Compound	Theory	Remark	Result
P6_3/mmc MoS2 (0001) with a P6_3/mmc Ti (10-11) overlayer	r2SCAN+rVV10	this method failed a lab check: work of separation	work of separation 2.64 J/m²
P6_3mc AlN (0001)A with a Fm-3m ZrO2 (111) overlayer	r2SCAN+rVV10	-	work of separation 3.11 J/m²; shortest distance across 1.71 Å; interface dipole -1.20 eV